Calculations on La₂CH (space group R3̄m, rhombohedral) with DFT-r2SCAN yield a formation energy from the elements of -0.40 eV atom⁻¹.
Calculations on the gadolinium oxide Gd₂O₃ (space group Pnma, orthorhombic) with DFT-PBE yield a ρ of 8.74 g cm⁻³, an E_hull (compound itself excluded from the hull) of 111 meV/atom and an E_coh of 6.70 eV atom⁻¹. In experiments on Gd2O3 (Ia-3), the density is 7.41 g/cm³ (288 to 298 K).
With DFT (LDA), we obtain for CsKH2 (space group P4/mmm) (remark: doubtful: the cell and its end members may not have kept one structure) a mixing energy relative to KH and CsH in the Fm3̄m structure of 44.44 meV/atom.
With r²SCAN+D4, we obtain for POBr₉ (space group P1̄, triclinic) a net magnetic moment μ of 0.00 μB per atom.
With r²SCAN+U, we obtain for O3-NaTiO₂ a ρ of 3.87 g cm⁻³ and an E_hull (compound itself excluded from the hull) of -24 meV/atom.
With r²SCAN+U, we obtain for Sr2CoPoO6 (space group P21/c) a ρ of 6.68 g cm⁻³ and an E_hull (compound itself excluded from the hull) of 20 meV/atom.
With rev-vdW-DF2, we obtain for TlBrO₃ (space group R3m, rhombohedral) a net magnetic moment μ of 0.00 μB per atom.
Calculations on Rb₂GaB₅O₁₀·4H₂O (space group C222₁, orthorhombic) with DFT-r2SCAN yield a ρ of 2.53 g cm⁻³, an E_hull (compound itself excluded from the hull) of 13 meV/atom and an E_coh of 5.05 eV atom⁻¹.
With DFT-r2SCAN, we obtain for T2-W₅SiB₂ a width of the spectral range with hyperbolic behavior of 0.00 eV, a CIELAB chroma C*ab of 14, a lightness in CIE L*a*b* colour space of 84, a redness (a*) of 0.00, a CIELAB b* of 14 and a lowest of the three principal plasma energies of 5.12 eV.
With DFT-PBEsol, we obtain for PdAu₇ intermetallic (space group Cmmm, orthorhombic) (ε_[100] = -3%, uniaxial) (remark: doubtful) a ΔE vs. the undeformed cell of 4.398 meV/atom.
Calculations on PaGeSb (space group P4/nmm, tetragonal) with DFT-r2SCAN yield a formation energy from the elements of -0.42 eV atom⁻¹.
With G0W0 from r²SCAN, before the exciton, we obtain for BaH(NH2) (space group P21/m) a computed G₀W₀ quasiparticle gap (excitonic effects neglected) of 4.86 eV.
With DFT-PBE, we obtain for the titanium chromium boride TiCrB₃ (space group Cmcm, orthorhombic) a cell volume per atom of 8.5 A^3/atom.
Calculations on a sheet of WO2 (two layers, parallel, O over a hollow) with rev-vdW-DF2 yield a binding energy per unit area between the two layers of 0.300 J m-2.
With DFT-r2SCAN, we obtain for NaTaN2 (space group P2/c) a net magnetic moment μ of 0.00 μB per atom.
With DFT-PBEsol, we obtain for ordered Mg₀.₅Zn₀.₅Se (space group P6₃mc, hexagonal) a wavenumber of the lowest-lying optical phonon at the Brillouin zone centre (negative if imaginary) of 33.95 cm⁻¹, an average ε∞ of 5.990, an average κL at 300 K of 10.05 W/m·K, a phonon thermal conductivity perpendicular to the c-axis at 300 K of 10.83 W/m·K, a c-axis lattice thermal conductivity at 300 K of 8.483 W/m·K and a directionally averaged lattice thermal conductivity at 300 K without isotope scattering of 10.54 W/m·K.